Simulation summary

* NiCu<sub>3</sub> (P6<sub>3</sub>/mmc): r2SCAN nearest neighbours (Cu–Cu) 2.49 Å, nearest neighbours (Ni–Cu) 2.50 Å
* Ba2ZnWO6 (Fm-3m), temperature: 300: Boltzmann equation in PET-MAD, on a structure that the potential relaxed and DFT didn't share of the lattice thermal conductivity that is tunnelling between modes at 300 K by the Boltzmann equation in a learned potential 7.74 %, share of the heat-carrying phonons' scattering that is by four-phonon collisions at 300 K by the Boltzmann equation in a learned potential 11.3 %, free path beyond which half of the heat is carried at 300 K by the Boltzmann equation in a learned potential 10.7 nm, lattice thermal conductivity along a at 300 K by the Boltzmann equation in a learned potential 4.66 W/(m K), lattice thermal conductivity along b at 300 K by the Boltzmann equation in a learned potential 4.66 W/(m K), lattice thermal conductivity along c at 300 K by the Boltzmann equation in a learned potential 4.66 W/(m K)
* monoclinic C12H8AgN5O3 (C2): HISS+SOC calculated smallest direct gap 3.800 eV
* cristobalite-like GeSe<sub>2</sub> (I-42d), Al<sub>Ge</sub> center: r2SCAN+rVV10 with HSE06 band edges (remark: further charges may be stable) unpaired electrons (charge 0) 1, unpaired electrons (charge -1) 0.00
* BaPbHgO<sub>2</sub>Br<sub>2</sub> (Cm): PBEsol elastic Debye temperature 164.4 K
* Bi<sub>2</sub>O<sub>2</sub>Se (I4/mmm): r2SCAN+rVV10 density 9.58 g/cm³, energy above competing phases -70 meV/atom, cohesive energy 3.81 eV/atom
* (10-10)-oriented Mg<sub>6</sub>Pt<sub>2</sub>Ag surface (P-3m1), t<sub>film</sub> = 4.0 Å: PBEsol surface energy 0.98 J/m²
* Na2HfTe3 (C2/m), (10-1) surface, slab: large: the study of adsorption in HSE06+D4 (starting from r2SCAN+rVV10's structures) adsorption energy of CO by HSE06+D4 -0.85 eV
* Co$_{3}$NaO$_{6}$ (C2): r2SCAN+U shear modulus 42 GPa, Young's modulus 107 GPa
* ZrTi<sub>2</sub>Sb (P4<sub>2</sub>/mmc): r2SCAN net moment 0.00 μB per atom
* Na<sub>2</sub>EuGeS<sub>4</sub> (I-42m): r2SCAN energy of formation -1.31 eV per atom
* In<sub>4</sub>Ga<sub>2</sub>P<sub>5</sub>As (Cm), v<sub>P</sub><sup>×</sup> center (site 5 of 5), 36-atom simulation cell: HSE06 calculated widest gap near the Fermi level 0.567 eV, calculated gap between filled and empty levels 0.000 eV
* Cs2NbBr5Cl (I4mm): r2SCAN+rVV10 energy above hull 0.0 meV/atom, cohesive energy 3.56 eV/atom, density 4.37 g/cm³
* CoPdGe<sub>2</sub>Si<sub>2</sub> (R-3m): PBEsol volume 15.1 Å³ per atom
* H2Te (P21/m): r2SCAN+rVV10 mean Bader basin volume (H) 9.7 Å³, mean Bader basin volume (Te) 37.7 Å³
* C15 HfCo<sub>2</sub>: r2SCAN field gradient Vzz (Hf) 0.00 ×10²¹ V/m², field gradient Vzz (Co) -4.12 ×10²¹ V/m², field gradient's asymmetry (Co) 0.00, quadrupole coupling size (Co) 41.8 MHz, highest NQR line (Co) 8.96 MHz
* NaClF<sub>2</sub> (C2/m): PBEsol volume 16.8 Å³ per atom
* C<sub>7</sub>H<sub>7</sub>NO<sub>6</sub>Sr (P-1), v<sub>C</sub> center, chemical potentials from equilibrium with the compound's decomposition products, position 2i, (x, y, z) = (0.18, 0.68, 0.91): r2SCAN+rVV10 with HSE06 band edges formation energy with Fermi level at valence band top (charge +1) -0.40 eV, formation energy with Fermi level at valence band top (charge 0) 1.16 eV
* LiCo(PO4)F (P-1): r2SCAN+U net moment 0.00 μB per atom
* (010)-oriented Y<sub>3</sub>WB<sub>7</sub> surface (Cmcm), outermost layer 2 B, subsurface 2 Y: r2SCAN work function 3.58 eV
* MnGa<sub>2</sub>MoO<sub>8</sub> (Cmmm): r2SCAN+U (remark: has imaginary modes; without LO-TO splitting) top optical phonon 843 cm⁻¹
* Sr<sub>3</sub>BiAs (Pmmn), CB electrons: HSE06 + SOC Seebeck coefficient at 900 K (doping 1e+18 per cm³) -577 μV/K, Seebeck coefficient at 900 K (doping 1e+19 per cm³) -436 μV/K, Seebeck coefficient at 900 K (doping 1e+20 per cm³) -263 μV/K, Seebeck coefficient at 900 K (doping 1e+21 per cm³) -132 μV/K
* RbYS<sub>2</sub> (10-11) grown on Si (100): r2SCAN+rVV10 work of separation 0.991 J/m², shortest distance across 2.21 Å, interface dipole -2.32 eV
* NiSnS (P2<sub>1</sub>3): r2SCAN reflectance (450 nm) 48 %, reflectance (550 nm) 47 %, reflectance (633 nm) 49 %, reflectance (650 nm) 50 %